Simulation summary

r2SCAN+U run on Ca2 Co1 O6 Zr1 [#14] finished: r.m.s. amplitude of vibration of calcium parallel to the a axis at 298 K = 0.081 Å, rms displacement u_rms of Ca along [010] at T = 298 K = 0.082 Å, r.m.s. amplitude of thermal vibration of Ca along the c-axis at T = 298 K = 0.083 Å, r.m.s. amplitude of vibration of cobalt parallel to the a axis at 298 K = 0.050 Å, rms displacement u_rms of Co along [010] at T = 298 K = 0.051 Å, r.m.s. amplitude of thermal vibration of Co along the c-axis at T = 298 K = 0.051 Å
r2SCAN+U run on Ba1 Fe1 O8 Se2 [#2] finished: r.m.s. amplitude of vibration of selenium parallel to the a axis at 298 K = 0.080 Å, rms displacement u_rms of Se along [010] at T = 298 K = 0.083 Å, r.m.s. amplitude of thermal vibration of Se along the c-axis at T = 298 K = 0.093 Å, r.m.s. amplitude of vibration of oxygen parallel to the a axis at 298 K = 0.107 Å, rms displacement u_rms of O along [010] at T = 298 K = 0.110 Å, r.m.s. amplitude of thermal vibration of O along the c-axis at T = 298 K = 0.122 Å
r2SCAN meta-GGA run on B1 Br1 O3 Pb2 [#150] finished: r.m.s. amplitude of thermal vibration of Pb along the c-axis at T = 298 K = 0.123 Å, root-mean-square displacement of lead perpendicular to the c axis at 298 K = 0.114 Å, r.m.s. amplitude of thermal vibration of B along the c-axis at T = 298 K = 0.136 Å, root-mean-square displacement of boron perpendicular to the c axis at 298 K = 0.099 Å, r.m.s. amplitude of thermal vibration of O along the c-axis at T = 298 K = 0.163 Å, root-mean-square displacement of oxygen perpendicular to the c axis at 298 K = 0.117 Å
r2SCAN+U run on Ba1 Mn2 O14 P4 [#2] finished: r.m.s. amplitude of vibration of phosphorus parallel to the a axis at 298 K = 0.073 Å, rms displacement u_rms of P along [010] at T = 298 K = 0.070 Å, r.m.s. amplitude of thermal vibration of P along the c-axis at T = 298 K = 0.077 Å, r.m.s. amplitude of vibration of oxygen parallel to the a axis at 298 K = 0.095 Å, rms displacement u_rms of O along [010] at T = 298 K = 0.092 Å, r.m.s. amplitude of thermal vibration of O along the c-axis at T = 298 K = 0.098 Å
r2SCAN meta-GGA run on Cu1 S7 Sn1 Tb3 [#173] finished: r.m.s. amplitude of thermal vibration of Tb along the c-axis at T = 298 K = 0.105 Å, root-mean-square displacement of terbium perpendicular to the c axis at 298 K = 0.095 Å, r.m.s. amplitude of thermal vibration of Cu along the c-axis at T = 298 K = 0.170 Å, root-mean-square displacement of copper perpendicular to the c axis at 298 K = 0.096 Å, r.m.s. amplitude of thermal vibration of Sn along the c-axis at T = 298 K = 0.079 Å, root-mean-square displacement of tin perpendicular to the c axis at 298 K = 0.099 Å
r2SCAN meta-GGA run on ordered Mg0.25Zn0.75O [#8] finished: r.m.s. amplitude of vibration of magnesium parallel to the a axis at 298 K = 0.085 Å, rms displacement u_rms of Mg along [010] at T = 298 K = 0.078 Å, r.m.s. amplitude of thermal vibration of Mg along the c-axis at T = 298 K = 0.080 Å, r.m.s. amplitude of vibration of zinc parallel to the a axis at 298 K = 0.087 Å, rms displacement u_rms of Zn along [010] at T = 298 K = 0.085 Å, r.m.s. amplitude of thermal vibration of Zn along the c-axis at T = 298 K = 0.084 Å
r2SCAN+rVV10 run on Ba1 Cu1 Se3 Y1 [#63] finished: r.m.s. amplitude of vibration of copper parallel to the a axis at 298 K = 0.131 Å, rms displacement u_rms of Cu along [010] at T = 298 K = 0.120 Å, r.m.s. amplitude of thermal vibration of Cu along the c-axis at T = 298 K = 0.115 Å, r.m.s. amplitude of vibration of selenium parallel to the a axis at 298 K = 0.090 Å, rms displacement u_rms of Se along [010] at T = 298 K = 0.096 Å, r.m.s. amplitude of thermal vibration of Se along the c-axis at T = 298 K = 0.095 Å
r2SCAN+U run on Ba3 Ni1 O9 Ta2 [#164] finished: r.m.s. amplitude of thermal vibration of O along the c-axis at T = 298 K = 0.080 Å, root-mean-square displacement of oxygen perpendicular to the c axis at 298 K = 0.081 Å
r2SCAN+rVV10 run on Co1 Cs1 S3 Tm1 [#63] finished: r.m.s. amplitude of vibration of cobalt parallel to the a axis at 298 K = 0.092 Å, rms displacement u_rms of Co along [010] at T = 298 K = 0.116 Å, r.m.s. amplitude of thermal vibration of Co along the c-axis at T = 298 K = 0.093 Å, r.m.s. amplitude of vibration of sulfur parallel to the a axis at 298 K = 0.094 Å, rms displacement u_rms of S along [010] at T = 298 K = 0.105 Å, r.m.s. amplitude of thermal vibration of S along the c-axis at T = 298 K = 0.097 Å
r2SCAN+U run on Mo1 O3 Y1 [#62] finished: r.m.s. amplitude of vibration of yttrium parallel to the a axis at 298 K = 0.063 Å, rms displacement u_rms of Y along [010] at T = 298 K = 0.089 Å, r.m.s. amplitude of thermal vibration of Y along the c-axis at T = 298 K = 0.073 Å, r.m.s. amplitude of vibration of molybdenum parallel to the a axis at 298 K = 0.054 Å, rms displacement u_rms of Mo along [010] at T = 298 K = 0.061 Å, r.m.s. amplitude of thermal vibration of Mo along the c-axis at T = 298 K = 0.058 Å
r2SCAN+U run on Mg1 Mo2 O10 P2 [#2] finished: r.m.s. amplitude of vibration of phosphorus parallel to the a axis at 298 K = 0.058 Å, rms displacement u_rms of P along [010] at T = 298 K = 0.062 Å, r.m.s. amplitude of thermal vibration of P along the c-axis at T = 298 K = 0.062 Å, r.m.s. amplitude of vibration of oxygen parallel to the a axis at 298 K = 0.086 Å, rms displacement u_rms of O along [010] at T = 298 K = 0.084 Å, r.m.s. amplitude of thermal vibration of O along the c-axis at T = 298 K = 0.086 Å
r2SCAN+rVV10 run on Al2 Ba1 Se4 [#66] finished: r.m.s. amplitude of vibration of barium parallel to the a axis at 298 K = 0.142 Å, rms displacement u_rms of Ba along [010] at T = 298 K = 0.107 Å, r.m.s. amplitude of thermal vibration of Ba along the c-axis at T = 298 K = 0.108 Å, r.m.s. amplitude of vibration of aluminum parallel to the a axis at 298 K = 0.089 Å, rms displacement u_rms of Al along [010] at T = 298 K = 0.114 Å, r.m.s. amplitude of thermal vibration of Al along the c-axis at T = 298 K = 0.116 Å